At the DFT (LDA) level, Ir$_6$VTi (P$\bar{6}$m2, No. 187) (at 5 GPa) shows a DOS within ~0.2 eV of E$_F$ of 0.621 states/eV per atom.
According to DFT-r2SCAN, a neutral K vacancy (VK) (8-fold site) in MnK$_4$Br$_6$ (R$\bar{3}$c, No. 167) (44-atom cell) has a net magnetic moment of the simulation cell (spin only) of 19 μB and a largest atomic spin magnetic moment of 4.487 μB.
According to r2SCAN+rVV10, C$_{22}$H$_{24}$N$_2$O$_8$ (P$\bar{1}$, No. 2) has a single-crystal elastic constant C44 of 4.1 GPa, a single-crystal elastic constant C55 of 22.4 GPa, a single-crystal elastic constant C66 of 10.1 GPa, a single-crystal elastic constant C14 of 1.1 GPa, a single-crystal elastic constant C15 of -10.3 GPa and a single-crystal elastic constant C16 of 6.2 GPa.
According to DFT-r2SCAN, In$_6$RuMg$_{12}$ (R$\bar{3}$, No. 148) has an ω$_p$ of 3.58 eV, a √⟨v_F²⟩ of 5.46 ×10⁵ m/s, a product of electrical resistivity ρ and carrier mean free path λ of 22.3 ×10⁻¹⁶ Ω m², a minimum plasma frequency of 3.54 eV, a maximum Drude plasma frequency of 3.66 eV and a ρ × λ (best axis) of 21.6 ×10⁻¹⁶ Ω m².